{"compound": "CuGa3As2Te2", "space_group": "P-4m2", "system": "point defect Cu_{Ga}, site 1d at 0 0 0.5, in the growth that favours it most", "method": "r2SCAN+rVV10 with HSE06 band edges", "remark": "further charges may be stable", "E_f(q = 0, E_F = E_VBM) [eV]": 0.85, "E_f(q = -1, E_F = E_VBM) [eV]": 0.88, "E_f(q = -2, E_F = E_VBM) [eV]": 1.02}
{"compound": "cadmium telluride (CdTe)", "system": "P diffusing interstitially, charge state -1", "method": "r2SCAN", "remark": "In r2SCAN, at the highest saddle, a mostly filled level lies 0.28 eV above the host's conduction edge, so with that method's gap the defect may not hold this charge there; this method missed its lab check", "barrier to long-range migration in 3D [eV]": 0.59}
{"compound": "YPdAuSn intermetallic", "space_group": "F-43m", "method": "r2SCAN", "stiffness coefficient c11 [GPa]": 118, "stiffness coefficient c12 [GPa]": 104, "stiffness coefficient c44 [GPa]": 29.6}
{"compound": "Sr2CdWO6", "space_group": "P21/c", "system": "(001) surface, ending in O over 2 Sr, from the bulk band edges", "method": "HSE06", "surface IP [eV]": 5.3}
{"compound": "bismuth gallium ruthenium oxide (BiGa2RuO8)", "space_group": "Cmmm", "method": "r2SCAN", "largest magnetic moment from the spin density integrated over an atomic sphere [μ_B]": 0.56}
{"compound": "calcium palladium arsenide (Ca3Pd2As4)", "space_group": "C2/m", "method": "r2SCAN", "average Bader charge of Ca [e]": 1.40, "average Bader charge of Pd [e]": -0.46, "average Bader charge of As [e]": -0.82}
{"compound": "MnRu intermetallic", "space_group": "Pm-3m", "method": "r2SCAN", "volume [Å³/atom]": 13}
{"compound": "titanium nickel hydride (TiNi4H)", "space_group": "Cmmm", "method": "r2SCAN", "compression modulus [GPa]": 213}
{"compound": "amorphous Se0.7Ga0.3", "method": "r2SCAN+rVV10", "remark": "a learned potential made the glass", "harmonic phonon specific heat at 100 K [kJ/(kg K)]": 0.224, "harmonic phonon specific heat at 150 K [kJ/(kg K)]": 0.269, "harmonic phonon specific heat at 200 K [kJ/(kg K)]": 0.292, "harmonic phonon specific heat at 250 K [kJ/(kg K)]": 0.303, "harmonic phonon specific heat at room temperature [kJ/(kg K)]": 0.310, "harmonic phonon specific heat at 400 K [kJ/(kg K)]": 0.317}
{"compound": "La4SiO8", "space_group": "Pnma", "method": "r2SCAN", "mean Bader basin volume V_Bader of La [Å^3]": 18.8, "mean Bader basin volume V_Bader of Si [Å^3]": 2.9, "mean Bader basin volume V_Bader of O [Å^3]": 15.3}
{"compound": "barium niobium oxide (Ba2Nb5O9)", "space_group": "P4/mmm", "system": "point defect Cs_{Ba}, 1 in 4", "method": "optB88-vdW", "electronic density of states near the Fermi level (within about 0.4 eV) [states/eV per atom]": 0.217}
{"compound": "Cs3NaAuI2Cl", "space_group": "Pm", "method": "PBEsol", "wavenumber of the lowest-lying optical phonon at the Brillouin zone centre (negative if imaginary) [cm⁻¹]": 23.64, "one-third of the trace of the high-frequency dielectric tensor": 3.047, "zero-frequency electronic refractive index (directional average)": 1.745}
{"compound": "Ag2CdSiS4", "space_group": "Pmn21", "method": "r2SCAN shifted to the HSE06 gap", "RI at 589 nm (along a)": 2.45, "b-axis refractive index at 589 nm": 2.49, "refractive index along the c axis at 589 nm": 2.52}
{"compound": "rubidium magnesium manganese chloride (RbMgMnCl5)", "space_group": "C2/c", "method": "r2SCAN+U+rVV10", "m* of holes at 8° from the normal to (100) [m_0]": 3.4, "hole band mass in a direction inclined at 8° to [001] [m_0]": 9.1}
{"compound": "V2RuIr", "space_group": "P21/m", "method": "r2SCAN", "nearest-neighbour V–Ru distance [Å]": 2.48, "nearest-neighbour V–Ir distance [Å]": 2.58}
{"compound": "Ni6OF11", "space_group": "Amm2", "method": "r2SCAN+U", "compression modulus [GPa]": 123}